Simulation summary

Sr2Ag4Te3S (#38) | r2SCAN meta-GGA | cell volume V 533.2 Å³ | number of atoms in the cell 20